Computed values

Compound, Symmetry, Case, Theory, Result
tetragonal ZnNi5Fe2, I4/mmm, -, optPBE-vdW, "near-Fermi-level density of states (DOS, window half-width ≈ 0.2 eV) 0.834 states/eV per atom; spin polarization near EF -49.71 %; max. atomic spin moment ms 2.505 Bohr magnetons"
triclinic C15H11IO2S, P-1, -, r²SCAN+rVV10, CBM effective mass 4.90 m₀
tetragonal Ag4Au, I4/m, under 5 GPa pressure, EAM (force field), lowest zone-center optical phonon frequency (negative if imaginary) 101.6 cm-1
KLaGeS4, P21, -, r²SCAN+rVV10 and r²SCAN, stiffness matrix element C44 9.8 GPa; stiffness matrix element C55 15.4 GPa; stiffness matrix element C66 14.0 GPa; stiffness matrix element C15 -9.8 GPa; stiffness matrix element C25 1.0 GPa; stiffness matrix element C35 0.3 GPa
rhombohedral Ag3Co4, R-3m, +1.5% uniaxial deformation along [11-20], DFT (r2SCAN), atomic volume 13.8 Å³ per atom
K3Bi3US8, R-3m, -, r²SCAN+rVV10, Bader volume averaged over K sites 21.6 Å³; Bader volume averaged over Bi sites 22.1 Å³; Bader volume averaged over U sites 19.7 Å³; Bader volume averaged over S sites 33.0 Å³
Pd4Cu2Au5, C2/m, -, DFT (r2SCAN), Pd 4d PDOS per atom integrated over occupied states 9.4; centroid of the occupied Pd 4d PDOS (EF = 0) -2.26 eV; Cu 3d PDOS per atom integrated over occupied states 9.8; centroid of the occupied Cu 3d PDOS (EF = 0) -2.09 eV; Au 5d PDOS per atom integrated over occupied states 9.7; centroid of the occupied Au 5d PDOS (EF = 0) -4.16 eV
tetragonal Pt2RhMgB, P4/mmm, -, DFT (r2SCAN), formation energy per atom -0.56 eV/atom
triclinic C13H16N2S, P-1, -, r²SCAN+rVV10, E_hull 151 meV per atom; cohesive energy 4.75 eV/atom; ρ_calc 1.29 g/cm³
hexagonal TaLiO2, P63/mmc, valence-band holes, HSE06 + spin-orbit coupling, peak relaxation-time-normalized power factor at 600 K with S at least 100 μV K⁻¹ in absolute value 10 ×10¹⁰ W/(m K² s)
orthorhombic CuRh2Mg3, Cmmm, -, DFT (r2SCAN), spectral width of the hyperbolic regime 0.00 eV; average interband dielectric loss factor ε″ over the 800–2500 nm band 37
C6H11Cl13N2Zn6, C2, -, r²SCAN+rVV10 shifted to the HSE06 gap, n∞ 1.71; optical permittivity ε_opt 2.94; real part of the complex refractive index at 589 nm 1.74; long-wavelength birefringence 0.037; double refraction for 589 nm light 0.040; Vd 41
TlAlOS, Pca21, -, r²SCAN+rVV10, Al–O nearest-neighbor distance 1.81 Å; Al–S nearest-neighbor distance 2.16 Å; Tl–S nearest-neighbor distance 2.88 Å
Al6N5P, P31m, -, DFT-PBEsol, lowest zone-center optical phonon frequency (negative if imaginary) 196.1 cm-1; ε∞ (isotropic average) 5.611; lattice thermal conductivity (κxx + κyy + κzz)/3 at 300 K 69.08 W/(m·K); in-plane (⊥ c) lattice thermal conductivity at 300 K 66.59 W/(m·K); κL along the c axis at 300 K 74.06 W/(m·K); average lattice thermal conductivity of the isotopically pure crystal at 300 K 69.11 W/(m·K)
Ni3TeO8, P2, -, r²SCAN+U, DOS(EF) 0.030 per eV per atom
orthorhombic AlInZnO4, Cmcm, -, DFT (r2SCAN), vibrational free energy F_vib at T = 50 K 71 meV per atom; vibrational free energy F_vib at T = 100 K 70 meV per atom; vibrational free energy F_vib at T = 200 K 61 meV per atom; vibrational free energy F_vib at T = 298 K 46 meV per atom; vibrational free energy F_vib at T = 600 K -36 meV per atom; vibrational free energy F_vib at T = 1000 K -200 meV per atom